Simulation summary

2H-gallium phosphide | DFT (r2SCAN) | unit-cell volume: 82.24 Å³ | number of atoms in the cell: 4 | volume per atom: 20.56 Å³
NbW7 in P4/mmm | DFT (r2SCAN) | unit-cell volume: 128.7 Å³ | number of formula units Z: 1
Fe2GaMoO6 in R3 | r2SCAN+U | unit-cell volume (hexagonal axes, 30 atoms): 315.6 Å³
Sr2Ca2Sb2Te in I4/mmm | DFT-PBEsol | unit-cell volume: 524.5 Å³ | number of formula units Z: 2
YPt2ZnGa2 in P-3m1 | DFT (r2SCAN) | unit-cell volume (Z = 1): 105.5 Å³ | volume per atom: 17.59 Å³
LiFe2AsO6 in Pmn2_1 | r2SCAN+U | unit-cell volume (20 atoms): 198.2 Å³
ordered ZnSe0.5Te0.5 in R-3m | DFT (LDA) | unit-cell volume (hexagonal axes): 236.3 Å³ | number of atoms in the cell: 12 | volume per atom: 19.69 Å³
NaV2O4 in C2/c | HSEsol | unit-cell volume: 321.4 Å³ | number of atoms in the cell: 28 | volume per atom: 11.48 Å³
Sr3Sb4S9 in Pna2_1 | r2SCAN+rVV10 | unit-cell volume (64 atoms): 1603 Å³
Au8In3Sn in Cm | DFT (r2SCAN) | unit-cell volume: 518.2 Å³ | number of formula units Z: 2
ScNiTiSi2 in C2/m | DFT-PBEsol | unit-cell volume (20 atoms): 292.5 Å³
Sn5C4Ge in R3m | rev-vdW-DF2 | unit-cell volume (hexagonal axes): 551.5 Å³ | number of formula units Z: 3
Y2SnTe4 in C2/m | MACE-MPA-0 (machine-learned potential) | unit-cell volume: 504.9 Å³ | number of formula units Z: 2 | volume per atom: 36.06 Å³
perovskite potassium copper fluoride in I4/mcm | DFT (r2SCAN) | unit-cell volume: 265.4 Å³ | number of formula units Z: 4
Pt7GaO15F in R3 | B3LYP | unit-cell volume (hexagonal axes): 730.1 Å³ | number of atoms in the cell: 72
CaCoNiSn2 in I-4m2 | optPBE-vdW | unit-cell volume (10 atoms): 208.2 Å³
Sc6TeS4 in C2/m | DFT-PBEsol | unit-cell volume (Z = 2): 423.8 Å³
Pt3In5Al in P3m1 | DFT-PBEsol | unit-cell volume: 187.0 Å³ | number of formula units Z: 1
Ca2NiTiO6 in R-3 | r2SCAN+U | unit-cell volume (hexagonal axes, 30 atoms): 315.3 Å³
AgAlCr4Te8 in F-43m | DFT (r2SCAN) | unit-cell volume: 1524 Å³ | number of formula units Z: 4
Fe5GaPb2 in I4/mmm | DFT (LDA) | unit-cell volume: 227.2 Å³ | number of formula units Z: 2
In2Ga in P-62m | DFT-PBEsol | unit-cell volume (Z = 3): 206.0 Å³ | volume per atom: 22.89 Å³
TlS (thallium monosulfide) in Fm-3m | DFT (r2SCAN) | unit-cell volume: 194.6 Å³ | number of atoms in the cell: 8
Pt8AsTe7 in R3m | DFT (r2SCAN) | unit-cell volume (hexagonal axes): 1116 Å³ | number of formula units Z: 3
CsCu2I3 in Cmcm | r2SCAN+rVV10 | unit-cell volume: 813.4 Å³ | number of atoms in the cell: 24
NiMnTe4 in P2/m | r2SCAN+rVV10 | unit-cell volume (6 atoms): 146.9 Å³ | volume per atom: 24.49 Å³
LaZn2 in P6/mmm | MACE-MPA-0 (machine-learned potential) | unit-cell volume (3 atoms): 69.50 Å³ | volume per atom: 23.17 Å³
Cd4Sn2SeS7 in Pm | DFT (r2SCAN) | unit-cell volume: 380.4 Å³ | number of formula units Z: 1 | volume per atom: 27.17 Å³
SrNi2Al9 in P6/mmm | WC | unit-cell volume: 209.8 Å³ | number of atoms in the cell: 12
Ru7B3 in P63mc | DFT-PBEsol | unit-cell volume: 223.6 Å³ | number of atoms in the cell: 20
Ca5Si2N6 in C2/c | r2SCAN+rVV10 | unit-cell volume: 730.1 Å³ | number of formula units Z: 4 | volume per atom: 14.04 Å³
Y3SbO7 in P2_1/c | r2SCAN+rVV10 | unit-cell volume (44 atoms): 582.1 Å³